## CsHSO4 (space group P21/m)
r2SCAN shifted to the HSE06 gap results
refractive index at 589 nm (along b): 1.54
refractive index at 589 nm (at 49° from a): 1.54
refractive index at 589 nm (at 37° from c): 1.60

## Cu2HgSnSeS3 (space group Cm), Sn vacancy
r2SCAN with HSE06 band edges results
remark: further charges may be stable
transition level above valence band (+1/-2): 0.60 eV
transition level below conduction band (+1/-2): 0.01 eV

## Sc3Ru3Ga2B (space group P-62m)
r²SCAN results
absorption of a small sphere in water (400 to 700 nm): 11 μm²/μm³
absorption of a small sphere in water (700 to 1350 nm): 3.6 μm²/μm³

## MgCd2S2Te (space group P3m1)
HSE06 results
volume: 27.7 Å³/atom

## Nb2Se3S (space group P3m1)
r2SCAN+rVV10 results
field gradient Vzz (S): -2.58 ×10²¹ V/m²
field gradient's asymmetry (S): 0.00
quadrupole coupling size (S): 4.33 MHz
highest NQR line (S): 2.17 MHz

## SrBiMnFeO6 (space group R3)
r²SCAN results
density: 7.22 g/cm³
energy above competing phases: 15 meV/atom
cohesive energy: 4.94 eV/atom

## chalcopyrite ZnSiP2 (space group I-42d), P(Si) center
r2SCAN with HSE06 band edges results
emission width at 300 K (hole capture at charge 0): 0.27 eV

## B3 BeSe, (110)-oriented surface
r²SCAN results
surface energy: 0.57 J/m2

## Ti4Ge(PO4)6 (space group R3)
r2SCAN+U results
mean Bader basin volume (Ti): 6.8 Å³
mean Bader basin volume (Ge): 18.9 Å³
mean Bader basin volume (P): 2.7 Å³
mean Bader basin volume (O): 15.7 Å³

## FeRuO4 (space group P2_1/c), (11-1)-oriented surface, O-terminated, with FeRuO2 beneath
r²SCAN results
work function: 6.42 eV

## MgCN2 (space group P6_3/mmc), Zn(Mg) center
DD-RSH-CAM results
transition level above valence band (0/-2): 6.00 eV
transition level below conduction band (0/-2): 0.61 eV

## Th2Se5 (space group Pbcn)
HSE06 results
calculated least direct gap: 1.39 eV
calculated band gap with spin-orbit coupling: 1.35 eV
calculated least direct gap with spin-orbit coupling: 1.40 eV

## HgCdBe3Se5 (space group Cc)
r2SCAN+rVV10 results
binding energy of a hydrogen-like donor: 28.0 meV
orbital radius of a hydrogen-like donor: 24.2 Å
static permittivity that screens a point charge: 10.6

## K5OsO6 (space group C2/m)
r2SCAN shifted to the HSE06 gap results
refractive index at 589 nm (along b): 1.43
refractive index at 589 nm (at 17° from a): 1.88
refractive index at 589 nm (at 38° from c): 2.20

## Fr2MnI4 (space group P2_1/m)
r2SCAN+U+rVV10 results
largest spin moment within a sphere: 4.49 μB

## KAg3Mg4F12 (space group Im-3)
r²SCAN results
bulk over shear modulus: 2.16
longitudinal sound speed: 5.57 km/s
transverse sound speed: 2.98 km/s
mean sound speed: 3.33 km/s
Debye temperature: 432 K
minimum lattice thermal conductivity: 1.2 W/(m K)

## PdIn2 (space group I4/mcm)
r²SCAN results
volume: 20.5 Å³/atom

## Cs2TaSCl5 (space group I4mm)
PET-MAD-S 1.6+D3(BJ) (machine-learned potential) results
bulk modulus: 15 GPa

## CrAs2Se6 (space group R3), +2.4% biaxial strain in the (0001) plane, other dimensions held
PBEsol+DMFT results
largest lasting moment of a d shell in the paramagnet: 2.754 μB
largest instantaneous moment of a d shell: 3.101 μB

## La2YMgC (space group P4/mmm)
r²SCAN results
mean Bader basin volume (La): 28.9 Å³
mean Bader basin volume (Y): 22.4 Å³
mean Bader basin volume (Mg): 41.0 Å³
mean Bader basin volume (C): 20.3 Å³

## C8F8 (space group I4_1/a)
HSE06 results
calculated least direct gap: 5.59 eV
calculated band gap with spin-orbit coupling: 5.55 eV
lab value: C8F8 (fluorographene): optical gap = 3.8 eV (298 K, sheets dispersed in acetone, band-to-band emission peak, photoluminescence)

## LaGaTeO6 (space group P-31c)
r²SCAN results
elastic constant (C11): 263 GPa
elastic constant (C12): 124 GPa
elastic constant (C13): 94.2 GPa
elastic constant (C33): 189 GPa
elastic constant (C44): 60.6 GPa
elastic constant (C15): 27.4 GPa

## C10H10F6N2PPd (space group P-1)
r2SCAN+rVV10 results
calculated band gap: 1.72 eV

## P-3m1 SrMg2Bi2(10-11) on P42/mnm TiO2(100)
r2SCAN+rVV10 with HSE06 band edges results
valence offset (film less substrate): 3.67 eV
conduction offset (film less substrate): 0.862 eV

## Ca3SiO (space group Imma), Ir(Ca) center (10-fold site), 1 in every 18 substituted
HSEsol results
remark: doubtful: the k-mesh, or the interpolation on it, may be too coarse
net spin moment of the cell: 0.250 μB
largest spin moment on one atom: 0.094 μB

## beta-Si3N4 (space group P6_3/m), P(Si)-P(Si) complex
PBE0 results
transition level above valence band (+2/0): 3.27 eV
transition level above valence band (0/-2): 4.97 eV

## YNiSi3 (space group Cmmm)
r²SCAN results
superconducting temperature at other mu star (0.10): 2.2 K
superconducting temperature at other mu star (0.16): 0.62 K

## Zr3Cu2Zn7 (space group R-3m)
r²SCAN results
resistivity times mean free path along worst axis: 18.7 ×10⁻¹⁶ Ω m²
spin polarisation of current: -1 %

## C9H14O2 (space group P2_1)
r2SCAN+rVV10 results
electron density of states mass: 11 m_e
effective density of conduction states at 300 K: 9.6e+20 per cm³
distance to the next conduction band: 0.00 eV
hole mass: 4.8 m_e
hole density of states mass: 7.0 m_e
effective density of valence states at 300 K: 4.6e+20 per cm³

## CuMnOSe (space group P21/m)
r2SCAN+rVV10 results
volume: 15.9 Å³/atom

## La2AgSn (space group P21/m)
r²SCAN results
magnetisation: 0.092 T
spin polarisation at Fermi level: 48 %

## Li3Sr3Ni4N4 (space group Immm), (103)-oriented surface, terminated by half a layer of Li, with LiSr beneath
r²SCAN results
outer atoms move out from slab middle (Li): 0.07 Å